First-principles data

| Crystal | Space group | Case | Theory | Remark | Result | expt. |
|---|---|---|---|---|---|---|
| BaV₄O₉ | P2/c | - | r2SCAN+U | - | density ρ 4.79 g cm⁻³; energy above the convex hull of competing phases 7 meV per atom | - |
| Rh₃Sn | Pm3̄m | - | r2SCAN meta-GGA | - | density ρ 11.75 g cm⁻³; mean nearest-neighbour distance 2.774 Å; cell length a 3.923 Å; min. NN distance for Rh 2.774 Å | - |
| Zr₂SiP₃ | P4̄m2 | - | r2SCAN meta-GGA | - | density ρ 4.97 g cm⁻³ | - |
| LaNd₃Ga₄O₁₂ | Pm | - | r2SCAN meta-GGA | - | density ρ 7.44 g cm⁻³; energy above the convex hull of competing phases 2 meV per atom | - |
| amorphous W71Ni29 | - | - | r2SCAN meta-GGA | a learned potential made the glass; some cells are partly ordered | density ρ 16.8 g cm⁻³ | - |
| LaOSe | Cmce | - | r2SCAN meta-GGA | - | density ρ 6.16 g cm⁻³; energy above the convex hull of competing phases 29 meV per atom; atomization energy per atom 5.94 eV per atom | - |
| Zn4BeS5 | I-4m2 | - | r2SCAN+rVV10 | - | density ρ 3.90 g cm⁻³; energy above the convex hull of competing phases 20 meV per atom; atomization energy per atom 3.59 eV per atom | - |
| Ca₇Zn₂₄GeO₃₂ | P1 | no spin | B3LYP | - | density ρ 4.68 g cm⁻³ | - |
| vanadium(III) oxyfluoride | P2₁ | - | r2SCAN+U | - | density ρ 4.43 g cm⁻³; energy above the convex hull of competing phases 77 meV per atom | VOF (rutile, P42/mnm): density = 4.41 g/cm³ (X-ray density, X-ray cell) |
| amorphous Si23Ga8Te69 | - | - | r2SCAN+rVV10 | a learned potential made the glass | density ρ 4.712 g cm⁻³; tensile modulus 19.119 GPa; average atomic coordination 2.730; mean bond length 2.591 Å; formation energy -0.034 eV per atom | - |
| CrAu₆Ga | Fmmm | - | r2SCAN meta-GGA | - | density ρ 15.9 g cm⁻³ | - |
| amorphous AlZrSiON (30.2 at.% Al, 10.3 at.% Zr, 2.6 at.% Si, 28.4 at.% O and 28.4 at.% N) | - | - | r2SCAN+rVV10 | a learned potential made the glass | density ρ 3.88 g cm⁻³ | - |
| amorphous Te-Ge-Sn (24 at.% Ge and 8 at.% Sn, balance Te) | - | - | r2SCAN+rVV10 | a learned potential made the glass | density ρ 5.547 g cm⁻³; tensile modulus 22.239 GPa; average atomic coordination 2.727; mean bond length 2.755 Å; formation energy 0.022 eV per atom | - |
| Na₄CuCl₅ | C2/m | - | r2SCAN meta-GGA | - | density ρ 2.48 g cm⁻³; energy above the convex hull of competing phases 26 meV per atom; atomization energy per atom 3.24 eV per atom | - |
| Ba₄Nb₂O₉ | P321 | - | r2SCAN meta-GGA | - | density ρ 5.64 g cm⁻³; energy above the convex hull of competing phases -29 meV per atom; atomization energy per atom 6.27 eV per atom | - |
| amorphous SiAlBON (18.8 at.% Si, 10 at.% Al, 8.1 at.% B, 60 at.% O and 3.2 at.% N) | - | - | r2SCAN+rVV10 | a learned potential made the glass | density ρ 2.324 g cm⁻³; tensile modulus 74.538 GPa; average cation coordination number 3.865; mean bond length 1.626 Å; formation energy -2.794 eV per atom | - |
| Ir₄Ge₃ | Pnma | - | r2SCAN meta-GGA | - | density ρ 15.60 g cm⁻³; energy above the convex hull of competing phases 226 meV per atom; atomization energy per atom 5.79 eV per atom; electronic DOS g(E_F) 0.37 per eV per atom | - |
| BNO₄ | P2₁ | - | r2SCAN+rVV10 | - | density ρ 1.97 g cm⁻³; energy above the convex hull of competing phases 40 meV per atom; atomization energy per atom 4.91 eV per atom | - |
| La₄AsO₂ | I4/mmm | - | r2SCAN+rVV10 | - | density ρ 6.76 g cm⁻³; energy above the convex hull of competing phases 165 meV per atom; atomization energy per atom 5.82 eV per atom; electronic DOS g(E_F) 0.50 per eV per atom | - |
| Rb₂Sn₂Te₃ | P2₁/c | - | r2SCAN+rVV10 | - | density ρ 4.76 g cm⁻³; energy above the convex hull of competing phases 45 meV per atom; atomization energy per atom 3.01 eV per atom | - |
| amorphous Fe-Co-Ta-W (32 at.% Co, 20 at.% Ta and 12 at.% W, balance Fe) | - | - | r2SCAN meta-GGA | a learned potential made the glass | density ρ 12.2 g cm⁻³ | - |
| Na₃Cu₃P₂S₈ | P1 | - | HSE06 hybrid DFT | - | density ρ 2.909 g cm⁻³; mean nearest-neighbour distance 2.226 Å; cell length a 6.187 Å; cell parameter along the b axis 6.296 Å; lattice parameter c 8.476 Å; average of the 4 shortest interatomic distances from the Na site 2.774 Å | - |
| ordered ZnS₀.₇₅Te₀.₂₅ | R3m | - | r2SCAN meta-GGA | - | density ρ 4.646 g cm⁻³; mean nearest-neighbour distance 2.363 Å; cell length a 3.942 Å; lattice parameter c 38.66 Å; average of the 4 shortest interatomic distances from the Zn site 2.419 Å | - |
| Cu₃In₂AlO₆ | C2/m | - | r2SCAN meta-GGA | - | density ρ 6.10 g cm⁻³; energy above the convex hull of competing phases 46 meV per atom; atomization energy per atom 4.71 eV per atom | - |